Simulation summary

r2SCAN meta-GGA run on Ba₂O₁₁P₂TeZn₂ in P2₁/c, no. 14 finished: unit cell volume (72 atoms) = 1070 Å³
PET-MAD-S 1.6 (machine-learned potential) run on ScAl5N6 in P-4m2 finished: volume of the conventional unit cell (Z = 1) = 132.6 Å³, volume per atom = 11.05 Å³
DFT (PBEsol) run on InSi in Amm2, no. 38 finished: unit cell volume (Z = 8) = 333.2 Å³
M06-SX run on Hf3ZrO8 in I-42m finished: cell volume = 265.9 Å³, number of formula units Z = 2, volume per atom = 11.08 Å³
r2SCAN meta-GGA run on Hf₃N₃Pb₂Sc in Pmm2, no. 25 finished: conventional cell volume (18 atoms) = 302.8 Å³
WC run on AsGaInP in Cm, no. 8 finished: cell volume V = 393.1 Å³, number of formula units Z = 4
r2SCAN meta-GGA run on Ni2PtAuBi6 in Pm finished: unit cell volume = 241.3 Å³, number of formula units Z = 1
MACE-MPA-0+D3(BJ) (machine-learned potential) run on BaSe₂Sr₂Te in Cc, no. 9 finished: cell volume V = 821.2 Å³, number of atoms in the cell = 24
r2SCAN meta-GGA run on CuMg₃O₄ in C2/m, no. 12 finished: volume of the unit cell = 150.7 Å³, number of atoms in the cell = 16
DFT-LDA run on Ni2Al in I4/mmm finished: unit cell volume = 65.47 Å³, number of atoms in the cell = 6, volume per atom = 10.91 Å³
DFT-LDA run on C₅NbW₄ in Amm2, no. 38 finished: volume of the unit cell = 208.0 Å³, number of formula units Z = 2
DFT (PBEsol) run on Ga₃MgSr in I4̄m2, no. 119 finished: cell volume V = 215.5 Å³, number of atoms in the cell = 10
SCAN+rVV10 run on C₃W₄ in Cmmm, no. 65 finished: unit cell volume = 155.2 Å³, number of atoms in the cell = 14
PET-MAD-S 1.6 (machine-learned potential) run on ordered ZnS₀.₄Se₀.₄Te₀.₂ in I4̄m2, no. 119 finished: unit cell volume = 449.6 Å³, number of atoms in the cell = 20
r2SCAN+rVV10 run on Na2TeBr3Cl3 in Cm finished: unit cell volume = 530.7 Å³, number of formula units Z = 2, volume per atom = 29.49 Å³
rigid-ion Morse (force field) run on Ba₃O₉Ti₂Zr in Pmm2, no. 25 (remark: doubtful) finished: volume of the unit cell (15 atoms) = 203.0 Å³
DFT (PBEsol) run on Hg₄MgS₅ in I4̄m2, no. 119 finished: cell volume = 497.5 Å³, number of formula units Z = 2
r2SCAN meta-GGA run on γ-copper(I) bromide finished: unit-cell volume (Z = 4) = 180.9 Å³, volume per atom = 22.61 Å³
r2SCAN+rVV10 run on MnAlTe4 in P2/m finished: conventional cell volume (Z = 1) = 161.5 Å³
DFT (PBE) run on Cu₆Ga₂In₃O₁₂Sc in P3̄1m, no. 162 finished: conventional cell volume = 318.8 Å³, number of atoms in the cell = 24, volume per atom = 13.28 Å³
MACE-MPA-0 (machine-learned potential) run on GeTiO3 in P4mm finished: cell volume = 67.30 Å³, number of formula units Z = 1
DFT (PBEsol) run on CdF₆GaIn in P312, no. 149 finished: cell volume V (9 atoms) = 152.0 Å³
PET-OMAD-S (machine-learned potential) run on ordered Al₀.₇₅Ga₀.₂₅P in P4̄3m, no. 215 finished: volume of the unit cell = 163.0 Å³, number of atoms in the cell = 8, volume per atom = 20.38 Å³
r2SCAN meta-GGA run on Cd₂In₃₇Rh₅ in P422, no. 89 finished: conventional cell volume = 1087 Å³, number of atoms in the cell = 44, volume per atom = 24.70 Å³
DFT (PBEsol) run on CuLiSnTe₃ in P2₁/m, no. 11 finished: cell volume V = 312.7 Å³, number of atoms in the cell = 12, volume per atom = 26.06 Å³
r2SCAN meta-GGA run on Cu2ZnSnSe4 in I-42m finished: unit cell volume (16 atoms) = 369.6 Å³
r2SCAN meta-GGA run on SnV₂ in I4/mmm, no. 139 finished: unit cell volume (6 atoms) = 98.64 Å³
PET-OMAD-S (machine-learned potential) run on Nb₅Ta₂V₅ in P2/m, no. 10 finished: conventional cell volume = 189.0 Å³, number of formula units Z = 1, volume per atom = 15.75 Å³
PET-OMat-S (machine-learned potential) run on CoPd in R-3m finished: unit cell volume (hexagonal axes, Z = 3) = 80.17 Å³
vdW-DF2 run on SrCa2SnO in P4/mmm finished: unit cell volume (5 atoms) = 127.0 Å³
MACE-MPA-0 (machine-learned potential) run on CrMn2Co in P4/mmm finished: cell volume V (Z = 1) = 48.79 Å³
DFT (PBEsol) run on InPt₂ in P6₃/mmc, no. 194 finished: conventional cell volume = 99.76 Å³, number of atoms in the cell = 6